DFT results

Hf (0001)–CaF2 (110) (fluorite structure) interface
functional: r2SCAN+rVV10 with HSE06 band edges
barrier height Φ_Bn: 2.84 eV

Sc substituting for Pt at the PtSi(001)/Si(001) interface, sheet concentration of 0.84×10¹⁴ atoms/cm²
functional: r2SCAN
remark: another sort of site lies lower; the Fermi level reaches a band edge; an idealized interface; this method failed its lab check
Φ_Bn: 0.74 eV
SBH for holes: 0.04 eV

MoNi4/CdZnTe2 (001)
functional: r2SCAN with HSE06 band edges
remark: this method failed its lab check
barrier height Φ_Bn: 0.97 eV
barrier height Φ_Bp: 0.51 eV

Tl (0001)–SiC (10−10) (4H structure) interface
functional: r2SCAN+rVV10 with HSE06 band edges
barrier height Φ_Bn: 1.70 eV

ScNi2Ga/Ga2AsP (001)
functional: r2SCAN with HSE06 band edges
remark: this method failed its lab check
barrier height Φ_Bn: 0.62 eV
barrier height Φ_Bp: 1.19 eV

cubic Au (110)/tetragonal CdAs2 (110) interface
functional: r2SCAN+rVV10 with HSE06 band edges
remark: this method failed a lab check: a barrier's change between two metals on one substrate
barrier height Φ_Bn: 0.287 eV
barrier height Φ_Bp: 0.622 eV

Zn(0001) on Sr-ended SrZrO3(101) (orthorhombic perovskite structure)
functional: r2SCAN+rVV10 with HSE06 band edges
barrier height Φ_Bn: 1.73 eV

monoclinic Nb2Se3 (10-1)/orthorhombic Si2CN4 (100) interface
functional: r2SCAN+rVV10 with HSE06 band edges
remark: this method failed a lab check: a barrier's change between two metals on one substrate
barrier height Φ_Bn: 3.69 eV
barrier height Φ_Bp: 2.08 eV

tetragonal Nb3Si2 (100)/tetragonal CdGeAs2 (110) interface
functional: r2SCAN+rVV10 with HSE06 band edges
remark: this method failed a lab check: a barrier's change between two metals on one substrate
barrier height Φ_Bn: 0.20 eV
barrier height Φ_Bp: 0.25 eV

single-layer ZrS2 on an Y (10-10) electrode
functional: r2SCAN+rVV10 with HSE06 band edges
remark: this method failed a lab check: a barrier's change between two contacts, against spectra
barrier height Φ_Bn: 0.493 eV
barrier height Φ_Bp: 1.493 eV

Y2C/AlN (10-10)
functional: r2SCAN with HSE06 band edges
remark: this method failed its lab check
barrier height Φ_Bn: 2.37 eV
barrier height Φ_Bp: 3.23 eV

trigonal Sc2C (0001)/orthorhombic ZnCl2 (110) interface, coincidence cell 3
functional: r2SCAN+rVV10 with HSE06 band edges
remark: this method failed a lab check: a barrier's change between two metals on one substrate
barrier height Φ_Bn: 0.291 eV
barrier height Φ_Bp: 5.28 eV

Pt3Sn (111)–SiO2 (001) (α-cristobalite structure) interface
functional: r2SCAN+rVV10 with HSE06 band edges
barrier height Φ_Bn: 4.20 eV

MgRh/AlGaN2 (0001)
functional: r2SCAN with HSE06 band edges
remark: this method failed its lab check
barrier height Φ_Bn: 1.90 eV
barrier height Φ_Bp: 2.28 eV

Sn/diamond (111)
functional: r2SCAN with HSE06 band edges
remark: this method failed its lab check
barrier height Φ_Bn: 4.11 eV
barrier height Φ_Bp: 1.19 eV

YAu/Si (111)
functional: r2SCAN with HSE06 band edges
remark: this method failed its lab check
barrier height Φ_Bn: 0.34 eV
barrier height Φ_Bp: 0.78 eV

cubic LaMg (110)/tetragonal ZnGeAs2 (110) interface
functional: r2SCAN+rVV10 with HSE06 band edges
remark: this method failed a lab check: a barrier's change between two metals on one substrate
barrier height Φ_Bn: 0.366 eV
barrier height Φ_Bp: 0.655 eV

interfacial hydrogen interstitial in the TiN(001)/In0.5Ga0.5As(001) contact, sheet concentration of 1.44×10¹⁴ atoms/cm²
functional: HSE06
remark: the Fermi level reaches a band edge; an idealized interface; the same calculation in r2SCAN failed its lab check on Si and Ge
Φ_Bn: 0.09 eV
SBH for holes: 0.54 eV

Ru/AlN (000-1)
functional: r2SCAN with HSE06 band edges
remark: this method failed its lab check
barrier height Φ_Bn: 3.12 eV
barrier height Φ_Bp: 2.49 eV

cubic Ag (100)/tetragonal PrOBr (001) interface
functional: r2SCAN+rVV10 with HSE06 band edges
remark: this method failed a lab check: a barrier's change between two metals on one substrate; 4f levels left out
barrier height Φ_Bn: 1.57 eV
barrier height Φ_Bp: 3.81 eV

hexagonal VB2 (10-12)/cubic Li3Sb (110) interface, coincidence cell 2
functional: r2SCAN+rVV10 with HSE06 band edges
remark: this method failed a lab check: a barrier's change between two metals on one substrate
barrier height Φ_Bn: 0.364 eV
barrier height Φ_Bp: 0.664 eV

tetragonal WSi2 (001)/orthorhombic Sc2S3 (001) interface
functional: r2SCAN+rVV10 with HSE06 band edges
remark: this method failed a lab check: a barrier's change between two metals on one substrate
barrier height Φ_Bn: 0.29 eV
barrier height Φ_Bp: 1.64 eV

hexagonal YGa2 (10-11)/cubic InSb (110) interface
functional: r2SCAN+rVV10 with HSE06 band edges
remark: this method failed a lab check: a barrier's change between two metals on one substrate
barrier height Φ_Bn: -0.42 eV
barrier height Φ_Bp: 0.51 eV

Fm-3m ScAs(100) on I4/mcm AgAuF4(100)
functional: r2SCAN+rVV10 with HSE06 band edges
remark: this method failed a lab check: a barrier's change between two metals on one substrate
barrier height Φ_Bn: 1.52 eV
barrier height Φ_Bp: 0.78 eV

Ni(001) on YF3(001) (β-YF3 structure)
functional: r2SCAN+rVV10 with HSE06 band edges
barrier height Φ_Bn: 4.21 eV

ErSi/AlGaSb2 (001)
functional: r2SCAN with HSE06 band edges
remark: this method failed a lab check: a barrier's change between two contacts on one III–V crystal; this method failed a lab check: a barrier's change between two nitrides or other such compounds on Si or Ge; 4f levels left out
barrier height Φ_Bn: 0.35 eV
barrier height Φ_Bp: 0.50 eV

cubic CoSi2 (110)/monoclinic As2Te3 (001) interface
functional: r2SCAN+rVV10 with HSE06 band edges
remark: this method failed a lab check: a barrier's change between two metals on one substrate
barrier height Φ_Bn: 0.275 eV
barrier height Φ_Bp: 0.390 eV

Er3Si5/Si (111), with Sr segregation
functional: r2SCAN with HSE06 band edges
remark: this method failed its lab check; 4f levels left out
barrier height Φ_Bn: 0.38 eV
barrier height Φ_Bp: 0.74 eV

cubic NdSb (100)/cubic CaO (100) interface
functional: r2SCAN+rVV10 with HSE06 band edges
remark: this method failed a lab check: a barrier's change between two metals on one substrate; 4f levels left out
barrier height Φ_Bn: 2.43 eV
barrier height Φ_Bp: 2.88 eV

hexagonal YSi2 (10-11)/monoclinic Ta2O5 (100) interface
functional: r2SCAN+rVV10 with HSE06 band edges
remark: this method failed a lab check: a barrier's change between two metals on one substrate
barrier height Φ_Bn: 0.31 eV
barrier height Φ_Bp: 4.37 eV

rhombohedral Sb (0001)/orthorhombic GeAsSe (001) interface
functional: r2SCAN+rVV10 with HSE06 band edges
remark: this method failed a lab check: a barrier's change between two metals on one substrate
barrier height Φ_Bn: 0.47 eV
barrier height Φ_Bp: 1.80 eV

hexagonal YSi2 (10-10)/orthorhombic Bi2TeO6 (111) interface
functional: r2SCAN+rVV10 with HSE06 band edges
remark: this method failed a lab check: a barrier's change between two metals on one substrate
barrier height Φ_Bn: 0.07 eV
barrier height Φ_Bp: 2.90 eV